Crystal & Space group & Functional & Result \\
\hline
tetragonal lithium silver mercury iodide LiAgHgI$_4$ & I$\bar{4}$ & r²SCAN+rVV10 & principal EFG component V$_{zz}$ at the Li site 0.00 ×10²¹ V/m²; η$_Q$(Ag) 0.00; principal EFG component V$_{zz}$ at the I site 35.9 ×10²¹ V/m²; η$_Q$(I) 0.68; I quadrupolar coupling magnitude 597 MHz \\
tetragonal ruthenium hafnium silicide Ru$_2$HfSi & P4/mmm & r2SCAN & principal EFG component V$_{zz}$ at the Ru site 4.51 ×10²¹ V/m²; η$_Q$(Ru) 0.92; Ru quadrupolar coupling magnitude 50.2 MHz; highest zero-field quadrupole resonance frequency of the Ru nuclei 13.4 MHz; principal EFG component V$_{zz}$ at the Hf site -6.35 ×10²¹ V/m²; η$_Q$(Hf) 0.00 \\
triclinic Ca$_3$LaMn$_2$Ir$_2$O$_{12}$ & P1 & r²SCAN+U & principal EFG component V$_{zz}$ at the La site -10.3 ×10²¹ V/m²; η$_Q$(La) 0.71; La quadrupolar coupling magnitude 51.4 MHz; highest zero-field quadrupole resonance frequency of the La nuclei 10.4 MHz \\
monoclinic yttrium gold carbide Y$_6$Au$_2$C & P2$_1$/c & r2SCAN & principal EFG component V$_{zz}$ at the C site 0.15 ×10²¹ V/m²; η$_Q$(C) 0.44 \\
monoclinic calcium lanthanum nitride Ca$_3$La$_2$N$_4$ & C2/m & r2SCAN & principal EFG component V$_{zz}$ at the La site -35.0 ×10²¹ V/m²; η$_Q$(La) 0.29; La quadrupolar coupling magnitude 174 MHz; highest zero-field quadrupole resonance frequency of the La nuclei 37.1 MHz \\
monoclinic V$_2$SiTe$_4$ & P2$_1$/c & r²SCAN+rVV10 & principal EFG component V$_{zz}$ at the Si site -5.22 ×10²¹ V/m²; η$_Q$(Si) 0.57 \\
monoclinic C$_{10}$H$_{10}$CdCl$_2$N$_2$S$_2$ & C2/c & r²SCAN+rVV10 & principal EFG component V$_{zz}$ at the N site 2.84 ×10²¹ V/m²; η$_Q$(N) 0.87; N quadrupolar coupling magnitude 1.41 MHz; highest zero-field quadrupole resonance frequency of the N nuclei 1.36 MHz; principal EFG component V$_{zz}$ at the Cd site -2.38 ×10²¹ V/m²; η$_Q$(Cd) 0.03 \\
monoclinic C$_{16}$H$_{14}$CdN$_2$O$_6$ & C2/c & r²SCAN+rVV10 & principal EFG component V$_{zz}$ at the N site -7.34 ×10²¹ V/m²; η$_Q$(N) 0.10; N quadrupolar coupling magnitude 3.63 MHz; highest zero-field quadrupole resonance frequency of the N nuclei 2.81 MHz; principal EFG component V$_{zz}$ at the Cd site 5.01 ×10²¹ V/m²; η$_Q$(Cd) 0.15 \\
trigonal Ce-Mg-Rh compound CeMg$_2$Rh$_3$ & P$\bar{3}$m1 & r2SCAN & principal EFG component V$_{zz}$ at the Mg site -0.10 ×10²¹ V/m²; η$_Q$(Mg) 0.00; Mg quadrupolar coupling magnitude 0.464 MHz; highest zero-field quadrupole resonance frequency of the Mg nuclei 0.139 MHz \\
orthorhombic La-Zn-Al compound La$_2$ZnAl$_3$ & Fmmm & r2SCAN & principal EFG component V$_{zz}$ at the Zn site 7.48 ×10²¹ V/m²; η$_Q$(Zn) 0.01; Zn quadrupolar coupling magnitude 22.1 MHz; highest zero-field quadrupole resonance frequency of the Zn nuclei 6.62 MHz \\
Rh3Se2 & C2/c & r2SCAN & principal EFG component V$_{zz}$ at the Se site 7.32 ×10²¹ V/m²; η$_Q$(Se) 0.57 \\
tetragonal Ru-Rh-Pt compound RuRhPt$_2$ & P4mm & r2SCAN & principal EFG component V$_{zz}$ at the Ru site -1.94 ×10²¹ V/m²; η$_Q$(Ru) 0.00; Ru quadrupolar coupling magnitude 21.5 MHz; highest zero-field quadrupole resonance frequency of the Ru nuclei 6.46 MHz; principal EFG component V$_{zz}$ at the Rh site -1.38 ×10²¹ V/m²; η$_Q$(Rh) 0.00 \\